First-principles data

With r²SCAN, we obtain for Pd$_{12}$In$_{3}$Bi (P4/mmm) a volume-specific absorption cross-section σ$_{abs}$/V of a small sphere in H₂O (400–700 nm) of 14 μm²/μm³ and a volume-specific absorption cross-section σ$_{abs}$/V of a small sphere in H₂O (700–1350 nm) of 3.3 μm²/μm³.
Calculations on Pd$_{3}$AuB (Amm2) with r²SCAN yield a volume-specific absorption cross-section σ$_{abs}$/V of a small sphere in H₂O (400–700 nm) of 23 μm²/μm³ and a volume-specific absorption cross-section σ$_{abs}$/V of a small sphere in H₂O (700–1350 nm) of 6.3 μm²/μm³.